DFT (r2SCAN) run on ScTiFeCo (F-43m, cubic) finished: energy above the convex hull = 115 meV atom⁻¹, cohesive energy = 4.69 eV/atom, Fermi-level density of states = 0.27 per eV per atom, band-structure Sommerfeld coefficient γ_band = 2.60 mJ/(mol K²), mass density = 6.14 g/cm3
DFT (r2SCAN) run on MoCoP (P-62m) finished: energy above the convex hull = 7 meV atom⁻¹, cohesive energy = 5.13 eV/atom, Fermi-level density of states = 0.51 per eV per atom, band-structure Sommerfeld coefficient γ_band = 3.63 mJ/(mol K²), mass density = 8.60 g/cm3
PET-MAD, harmonic, on a structure that the potential relaxed and DFT didn't run on ZrTi2C (R-3m, rhombohedral) finished: first phononic band gap edge ratio from a machine-learned interatomic potential (upper/lower, 1 when there is no gap) = 1.12, ZPE (MLIP) = 56.1 meV atom⁻¹, vibrational contribution to the entropy at T = 298 K (ML potential) = 91.6 J/(mol K)
DFT (r2SCAN) run on Nb3V8Pt (R3m, rhombohedral) finished: energy above the convex hull = 92 meV atom⁻¹, cohesive energy = 5.32 eV/atom, Fermi-level density of states = 0.93 per eV per atom, band-structure Sommerfeld coefficient γ_band = 26.3 mJ/(mol K²), mass density = 8.29 g/cm3, SOC-corrected formation energy = -0.129 eV/atom
DFT (r2SCAN) run on Mg2ZnF6 (Pnnm, orthorhombic) finished: constant-volume heat capacity (Cv, 50 K) = 21.6 J/(mol K), constant-volume heat capacity (Cv, 100 K) = 74.7 J/(mol K), constant-volume heat capacity (Cv, 200 K) = 152.1 J/(mol K), constant-volume heat capacity (Cv, 298 K) = 185.4 J/(mol K), constant-volume heat capacity (Cv, 600 K) = 213.3 J/(mol K), constant-volume heat capacity (Cv, 1000 K) = 220.5 J/(mol K)
DFT (r2SCAN) run on Pd2AuIn4 (R-3m, rhombohedral) finished: energy above the convex hull = 61 meV atom⁻¹, cohesive energy = 3.45 eV/atom, Fermi-level density of states = 0.39 per eV per atom, band-structure Sommerfeld coefficient γ_band = 6.51 mJ/(mol K²), mass density = 9.55 g/cm3, SOC-corrected formation energy = -0.418 eV/atom
DFT (r2SCAN) run on Cu3Sn:Zn,Al (6 Zn_Cu per 30 Cu sites, 2 Al_Sn per 10 Sn sites) (remark: it fails the test of stability) finished: relative volume of formation = -7.10 %, formation enthalpy = -0.0224 eV/atom, energy with respect to the most stable combination of other phases = 0.072 eV/atom
r2SCAN+U+rVV10 run on CsV2Br6 (C2/m, monoclinic) finished: energy above the convex hull = 59 meV atom⁻¹, Fermi-level density of states = 0.41 per eV per atom, band-structure Sommerfeld coefficient γ_band = 8.73 mJ/(mol K²), mass density = 3.78 g/cm3